r2SCAN+U gives CaMnFeO4 (space group P-6) a density of 4.68 g/cm^3 and a formation energy ΔEcp relative to the most competing phases of 104 meV/atom.
r2SCAN gives LuMnGe2 (space group Pbam) a density of 8.65 g/cm^3, a formation energy ΔEcp relative to the most competing phases of -15 meV/atom, an E_coh of 4.38 eV per atom and a density of states at the Fermi level of 0.45 per eV per atom.
r2SCAN predicts that Mg3Pt4Al (space group P4/mmm) has a density of 12.01 g/cm^3, a formation energy ΔEcp relative to the most competing phases of 9 meV/atom, an E_coh of 4.90 eV per atom and a density of states at the Fermi level of 0.27 per eV per atom.
r2SCAN predicts that Na3TaNb2O6 (space group P-6m2) has a density of 6.73 g/cm^3, a formation energy ΔEcp relative to the most competing phases of 20 meV/atom and an E_coh of 5.87 eV per atom.
r2SCAN+rVV10 gives LiAl5Te4 (space group I-4) a density of 3.68 g/cm^3, a formation energy ΔEcp relative to the most competing phases of 124 meV/atom and an E_coh of 3.42 eV per atom.
r2SCAN gives non-crystalline Co–Fe–B (70 at.% Co, 12 at.% Fe and 18 at.% B) (remark: a learned potential made the glass) a density of 8.29 g/cm^3.
r2SCAN+rVV10 gives As3Se2 (space group R-3m) a density of 5.66 g/cm^3, a formation energy ΔEcp relative to the most competing phases of 70 meV/atom, an E_coh of 2.94 eV per atom and a density of states at the Fermi level of 0.41 per eV per atom.
r2SCAN gives Y2Sc2C (space group P-3m1) a density of 3.92 g/cm^3.
In experiments on TcAl6 (Cmcm), the density is 3.83 g/cm³ (X-ray). r2SCAN predicts that TcAl6 (space group Cmcm) has a density of 3.88 g/cm^3, an E_coh of 4.25 eV per atom and a density of states at the Fermi level of 0.216 per eV per atom.
r2SCAN+U predicts that Ca2CrNbO6 (space group I4/m) has a density of 4.62 g/cm^3.
r2SCAN predicts that BaCoC2O6 (space group R-3m) (spins alternating (10-10) planes) has a density of 4.299 g/cm^3 and an average nearest-neighbor distance of 1.525 Å.
r2SCAN gives Ca4MnO5 (space group R-3m) a density of 3.74 g/cm^3, a formation energy ΔEcp relative to the most competing phases of 27 meV/atom and an E_coh of 5.51 eV per atom.
r2SCAN+rVV10 gives Ge–As–S glass (29 at.% Ge, 34 at.% As and 37 at.% S) (remark: a learned potential made the glass) a density of 3.822 g/cm^3, an E of 28.875 GPa, a mean coordination number of 2.903, an avg. bond length of 2.368 Å and a ΔE_form of -0.093 eV per atom.
r2SCAN gives amorphous Fe63Pt15Si12B10 (remark: a learned potential made the glass) a density of 9.49 g/cm^3.
r2SCAN predicts that AlSi6 (space group Imma) has a density of 2.31 g/cm^3, a formation energy ΔEcp relative to the most competing phases of 41 meV/atom, an E_coh of 4.47 eV per atom and a density of states at the Fermi level of 0.07 per eV per atom.
r2SCAN predicts that Bi2InO4F (space group C2/m) (remark: elastically unstable) has a density of 9.08 g/cm^3.